DFT results

Formula	Symmetry	Functional	Result
ordered In0.4Ga0.6Sb0.2As0.8	R3m, #160	DFT (LDA)	unit cell volume (hexagonal axes, 30 atoms) 765.3 Å³
Lu2Ir3Al9	Cmcm	DFT-r2SCAN	unit cell volume (Z = 4) 907.2 Å³; volume per atom 16.20 Å³
wurtzite beryllium monosulfide	P63mc, #186	DFT-HSE06	unit-cell volume 57.28 Å³; number of atoms in the cell 4
Sr3Al2Se6	I4/mmm	DFT-r2SCAN	unit-cell volume (22 atoms) 594.3 Å³